{"formula": "Y2ScInN4", "sg": "R3m, no. 160", "case": "-2.4% biaxial strain in the (11-20) plane", "xc": "PBEsol", "lattice constant a [Å]": 3.305, "lattice constant c [Å]": 31.46, "density [g/cm³]": 6.463, "mean distance to the nearest neighbour [Å]": 2.280, "shortest distance from N to its first shell of neighbours [Å]": 2.217, "longest distance from N to its first shell of neighbours [Å]": 2.402}
{"formula": "Mg3Ni20P6", "sg": "Fm-3m, no. 225", "xc": "r²SCAN, Reuss's bound at 300 K", "Reuss bulk modulus at 300 K by r2SCAN [GPa]": 177.8}
{"formula": "GaCrSbO6", "sg": "P4_2nm, no. 102", "case": "double counting: following, kelvin: 600", "xc": "PBEsol+DMFT at 600 K, paramagnetic", "gap of the paramagnet by DMFT [eV]": 0.4, "paramagnet's largest lasting local moment along one axis by DMFT [μB]": 2.0, "largest instantaneous local moment along one axis by DMFT [μB]": 2.33}
{"formula": "rock-salt SrO", "sg": "Fm-3m, no. 225", "case": "at 10 GPa", "xc": "B3LYP", "calculated band gap [eV]": 5.2, "experimental value": "SrO (Fm-3m) at ambient pressure: band gap = 5.8 eV"}
{"formula": "MgAl2H8", "sg": "C2/m", "xc": "G0W0@r²SCAN", "calculated excess of the least direct gap over the band gap by G0W0, before the exciton [eV]": 0.27}
{"formula": "Sr3VHO4", "sg": "Pmmm, no. 47", "case": "double counting: following, kelvin: 600", "xc": "PBEsol+DMFT at 600 K, paramagnetic", "paramagnet's gap by DMFT [eV]": 0.0, "paramagnet's largest lasting local moment along one axis by DMFT [μB]": 1.9, "largest instantaneous local moment along one axis by DMFT [μB]": 2.21}
{"formula": "Fe2BeB2", "sg": "P4/mbm, no. 127", "xc": "r2SCAN", "density [g/cm³]": 6.04, "cohesive energy [eV/atom]": 5.41, "states at Fermi level [per eV per atom]": 0.255}
{"formula": "Na2CaO2", "sg": "Pbcn, no. 60", "xc": "r2SCAN", "volume [Å³ per atom]": 15}
{"formula": "LiNiO2", "sg": "C2/c, no. 15", "xc": "r²SCAN+U", "largest atomic moment [μB]": 1.01, "magnetisation [T]": 0.00, "lead of parallel spins over the best other order [meV per magnetic atom]": -1.4}
{"formula": "rock-salt CsCl", "sg": "Fm-3m", "xc": "PBE0", "calculated smallest direct gap [eV]": 7.088, "experimental value": "CsCl (CsCl type, Pm-3m): band gap = 8.3 eV (mostly low-temperature values)"}
{"formula": "HgF3", "sg": "Ibam, no. 72", "xc": "r²SCAN+U", "energy of formation [eV per atom]": -1.3}
{"formula": "PbTa2O6", "sg": "C2/c, no. 15", "xc": "r2SCAN", "energy of formation [eV per atom]": -2.8}